Calculated properties

r2SCAN+rVV10 predicts that La1 S4 Sr2 Tl1 (space group P2/m) has a calculated least direct gap with spin-orbit coupling of 1.50 eV.
HSE06 + SOC predicts that Ca4Bi2O (space group I4/mmm) has a undoped Seebeck coefficient (a, 600 K) of -84 μV/K, a undoped Seebeck coefficient (a, 900 K) of -38 μV/K, a undoped Seebeck coefficient (c, 600 K) of 443 μV/K and a undoped Seebeck coefficient (c, 900 K) of 320 μV/K.
HSE06+D3(BJ) gives Hf1 Se1 (space group P4/nmm) a volume of 18.6 Å³/atom.
r²SCAN predicts that Ga1 In4 Mg3 (space group C2/m) has a unscreened plasma energy of free electrons of 7.39 eV, a least unscreened plasma energy over polarisations of 6.85 eV, a lowest plasmon of 11.49 eV, a plasmonic quality −ε1/ε2 at 633 nm of 1.4, a sunlight absorbed by an opaque piece of 16 % and a daylight through a 10 nm film of 14 %.
r2SCAN+rVV10 gives Cd1 Fr1 S3 Y1 (space group Cmcm) a calculated least direct gap of 3.10 eV, a calculated band gap with spin-orbit coupling of 3.06 eV and a calculated least direct gap with spin-orbit coupling of 3.06 eV.
r²SCAN gives Au6 Cu5 Rh1 (space group Immm) a states at the Fermi level per eV per atom of its element (Rh 4d) of 1.32, a states at the Fermi level per eV per atom of its element (Cu 3d) of 0.12 and a states at the Fermi level per eV per atom of its element (Au 5d) of 0.12.
r²SCAN gives Ag1 Ge1 Y2 (space group Amm2) a plasma frequency of 2.53 eV, a rms Fermi velocity of 3.77 ×10⁵ m/s, a resistivity times mean free path of 30.4 ×10⁻¹⁶ Ω m², a lowest plasma frequency of 1.83 eV, a highest plasma frequency of 3.51 eV and a resistivity times mean free path along best axis of 17.4 ×10⁻¹⁶ Ω m².
r²SCAN predicts that Ga1 Nb6 Ta1 (space group Pm-3) has a states at the Fermi level per eV per atom of its element (Ta 5d) of 0.66, a states at the Fermi level per eV per atom of its element (Nb 4d) of 0.76, a states at the Fermi level per eV per atom of its element (Ga 4s) of 0.014 and a states at the Fermi level per eV per atom of its element (Ga 4p) of 0.13.
r2SCAN shifted to the HSE06 gap gives LiUO2(PO4) (space group P-1) a refractive index at long wavelengths of 1.71, an electronic permittivity of 2.92, a refractive index at 589 nm of 1.74, a birefringence at long wavelengths of 0.064, a birefringence at 589 nm of 0.063 and a Abbe number of 34.
r2SCAN with HSE06 band edges predicts that substitutional chlorine on the oxygen site (ClO) in Ca2 O7 Ta2 (space group C2/m) (8j site at (0.23, 0.16, 0.21)) has a transition level above valence band (+1/0) of 4.30 eV, a transition level below conduction band (+1/0) of 1.95 eV, a transition level above valence band (0/-1) of 5.37 eV and a transition level below conduction band (0/-1) of 0.88 eV.
r²SCAN predicts that La6ZnGa3 (space group P21/m) has a states at the Fermi level per eV per atom of its element (La 5d) of 0.85, a states at the Fermi level per eV per atom of its element (La 4f) of 0.11, a states at the Fermi level per eV per atom of its element (Zn 3d) of 0.012, a states at the Fermi level per eV per atom of its element (Ga 4s) of 0.024 and a states at the Fermi level per eV per atom of its element (Ga 4p) of 0.37.
r²SCAN predicts that La1 Ru2 Si4 Y1 (space group Pm) has a shear modulus of 64.4 GPa, a Young's modulus of 166 GPa, a Poisson ratio of 0.29, a density of 6.12 g/cm³, a hydrostatic bulk modulus of 131 GPa and a universal anisotropy index of 0.70.
r²SCAN predicts that La1 P2 Sb1 (space group Cm) has an absorption of a small sphere in water (400 to 700 nm) of 9.3 μm²/μm³ and an absorption of a small sphere in water (700 to 1350 nm) of 2.4 μm²/μm³.
HSE06+D3(BJ) predicts that Pt1 S6 Sn1 Ti1 (space group P3m1) has a lowest optical phonon at the zone centre (negative if imaginary) of 29.85 cm⁻¹.
r²SCAN gives ScMn6Si6 (space group P6/mmm) a plasma frequency of 2.00 eV, a rms Fermi velocity of 3.09 ×10⁵ m/s, a resistivity times mean free path of 39.5 ×10⁻¹⁶ Ω m², a lowest plasma frequency of 1.32 eV, a highest plasma frequency of 2.27 eV and a resistivity times mean free path along best axis of 31.3 ×10⁻¹⁶ Ω m².
r2SCAN+rVV10 predicts that Mg1 O3 Zr1 (space group R-3) has a density of 4.72 g/cm³, an energy above competing phases of 79 meV/atom and a cohesive energy of 6.68 eV/atom.